First-principles data

HSE06 run on L12 ScPd3 (Pm-3m) finished: cell volume (4 atoms) = 63.09 Å³
PBEsol run on TiV6Mn2 (C2/m) finished: volume of the unit cell (Z = 2) = 225.7 Å³, volume per atom = 12.54 Å³
PET-OMAD-S (machine-learned potential) run on Sn2Si7C (R3m, no. 160) finished: unit cell volume (hexagonal axes, 30 atoms) = 610.6 Å³
PBE run on LiSr2Mg2N3 (C2/c) finished: unit cell volume (Z = 4) = 561.6 Å³
PET-OMat-S (machine-learned potential) run on InGaP2 (P3m1) finished: volume of the unit cell = 94.60 Å³, number of atoms in the cell = 4
PET-OMat-S (machine-learned potential) run on intermetallic RhCo4Ga5 (P4/mmm, no. 123) finished: volume of the unit cell = 124.0 Å³, number of atoms in the cell = 10
r2SCAN run on barium gallium oxide (Ba3GaO) (Pm-3m, no. 221) finished: unit cell volume = 160.0 Å³, number of atoms in the cell = 5
r2SCAN run on intermetallic YAu5 (P4/mmm, no. 123) finished: unit cell volume = 116.5 Å³, number of formula units Z = 1
PET-MAD-S 1.6 (machine-learned potential) run on bcc antimony finished: unit cell volume = 53.66 Å³, number of atoms in the cell = 2, volume per atom = 26.83 Å³
optB86b-vdW run on yttrium indium silicide (Y2InSi2) (P4/mbm, no. 127) finished: conventional cell volume = 215.0 Å³, number of formula units Z = 2
PBEsol run on Ta5NbAs2P4 (P1, no. 1) finished: unit cell volume (Z = 1) = 191.8 Å³
r2SCAN run on Cs2BrCl (R-3m, no. 166) finished: unit-cell volume (hexagonal axes) = 550.3 Å³, number of formula units Z = 3
r2SCAN run on strontium copper platinum germanide (SrCuPtGe2) (I-4m2, no. 119) finished: unit-cell volume (10 atoms) = 192.8 Å³
BLYP run on ordered Ti0.5Zr0.5O2 (P-4m2, no. 115) finished: unit cell volume (6 atoms) = 68.02 Å³
rev-vdW-DF2 run on GeBiSbSe4 (R3m, no. 160) finished: unit cell volume (hexagonal axes) = 559.1 Å³, number of formula units Z = 3
r2SCAN+D3(BJ)+SOC run on delta′-niobium nitride (P63/mmc, no. 194) finished: conventional cell volume = 42.15 Å³, number of atoms in the cell = 4